FeGa7Al24N32 (Cm), element: Fe by harmonic phonons (r2SCAN, with PBEsol+U's Born charges) => r2SCAN ratio of the top to the bottom of the first phonon gap (1 if gapless) 1, phonon zero-point energy computed with the r2SCAN functional 93.3 meV atom⁻¹, r2SCAN vibrational entropy at 298 K 730 J/(mol K), Cv (r2SCAN, harmonic, T = 298 K) 998 J/(mol K), average vibrational frequency of Fe (r2SCAN) 265 1/cm, ⟨F⟩_Fe (r²SCAN) 290 N/m
rhombohedral AlF3 by r2SCAN, harmonic => r2SCAN ratio of the top to the bottom of the first phonon gap (1 if gapless) 1, phonon zero-point energy computed with the r2SCAN functional 72.2 meV atom⁻¹, r2SCAN vibrational entropy at 298 K 65.6 J/(mol K) [observed: standard entropy = 66.4 J/(mol K) (hexagonal, 298 K)]
Sr2B6O11 (P2/c, monoclinic) by r2SCAN+rVV10, harmonic => r2SCAN ratio of the top to the bottom of the first phonon gap (1 if gapless) 1.17, phonon zero-point energy computed with the r2SCAN functional 113.8 meV atom⁻¹, r2SCAN vibrational entropy at 298 K 308 J/(mol K)
TiNi11Be8 (P4/mmm, tetragonal) by r2SCAN, harmonic => r2SCAN ratio of the top to the bottom of the first phonon gap (1 if gapless) 1.65, phonon zero-point energy computed with the r2SCAN functional 60.8 meV atom⁻¹, r2SCAN vibrational entropy at 298 K 386 J/(mol K), volumetric lattice heat capacity CV/V at 298 K from r2SCAN harmonic phonons 3.59 MJ/(m³·K)